DFT results

Hf2CN [Fd-3m] by r²SCAN => magnetic moment 0.00 μB/atom